Calculated properties

Q: What does r²SCAN give for AgZn6Ga12 (R-3)?
A: The permittivity at 633 nm (ε1) is -36 and the permittivity at 633 nm (ε2) is 32.

Task: estimate the r²SCAN result for KBeN (Cmce).
Answer: volume 14 Å³/atom

Task: estimate the r²SCAN result for Na2TeO3 (P21/c) (absolute temperature 300 K).
Answer: lattice thermal conductivity 1.8 W/(m K), isotopically pure lattice thermal conductivity 1.8 W/(m K), lattice thermal conductivity in 100 nm grains 1.5 W/(m K), lattice thermal diffusivity 0.76 mm²/s, isochoric heat capacity 2.40 MJ/(m³ K) and heat capacity weighted anharmonic linewidth percent of frequency 4.8

Q: What does r²SCAN give for Y(SeO3)F (P21/c)?
A: The electron density of states mass is 3.1 m_e, the effective density of conduction states at 300 K is 1.3e+20 per cm³, the distance to the next conduction band is 0.00 eV, the hole mass is 3.4 m_e, the hole density of states mass is 8.5 m_e and the effective density of valence states at 300 K is 6.2e+20 per cm³.